Simulation summary

Compound, Space group, Theory, Remark, Magnetic moment [μB/formula unit]
P4O6S4, I-4c2, r2SCAN+rVV10, -, 0.00
Sb2TiAlO6, "Pmm2, orthorhombic", rev-vdW-DF2, another spin order may be lower, 0.71
NiZrF6, R-3, HISS, other calculations of this phase find no net moment, 2.0
Li2ZnSi4, I-4, r2SCAN, -, 0.00
TlCr(SeO4)2, P-3, r2SCAN, -, 0.00
CaNi31, I4/mmm, r2SCAN, -, 21.86
Mo3B2S9, "P-62m, hexagonal", r2SCAN+rVV10, -, 0.00
La11Au12GaBi16, "P2, monoclinic", HSEsol, -, 0.00